Computed values

Compound & Symmetry & System & Theory & Remark & Result \\
\hline
TiS3 & P21/m & P on S's site, site 2e at 0.03 0.25 0.82, in the growth that favours it most & r2SCAN+rVV10 with HSE06 band edges & - & energy of formation for net charge +3 with the electron chemical potential at the VBM 1.49 eV; energy of formation for net charge +2 with the electron chemical potential at the VBM 1.86 eV; energy of formation for net charge +1 with the electron chemical potential at the VBM 1.79 eV; energy of formation for net charge 0 with the electron chemical potential at the VBM 2.07 eV; energy of formation for net charge -1 with the electron chemical potential at the VBM 2.59 eV \\
O3-NaRhO2 & - & substitutional Ho impurity at the Na site, growth conditions giving the lowest defect formation energy & r2SCAN with HSE06 band edges & further charges may be stable & energy of formation for net charge +1 with the electron chemical potential at the VBM 1.69 eV \\